Compound, Space group, Theory, "Sizes of spin moments (with spin-orbit coupling, Yb) [μB]"
YbAsO4, I41/amd, r2SCAN, 0.88